DFT (r2SCAN) predicts that the La-Cu-Zn-Ga compound La2CuZn3Ga4 [No. 115] has an interband ε2 (3 eV) of 15 and an interband ε2 (5 eV) of 8.4.
r2SCAN+U predicts that CaCo3(P2O7)2 [P21/c] has a bulk over shear modulus of 1.99, a longitudinal sound speed of 6.72 km/s, a transverse sound speed of 3.69 km/s, a mean sound speed of 4.11 km/s, a Debye temperature of 546 K and a minimum lattice thermal conductivity of 1.6 W/(m K).
DFT (r2SCAN) predicts that the Ti-Pt compound TiPt8 [No. 139] has a plasma energy (a) of 5.8 eV and a plasma energy (c) of 6.2 eV.
MACE-MPA-0 (machine-learned potential) predicts that Y3Sc2AlN6 [C2/m] has a volume of 13 Å³ per atom.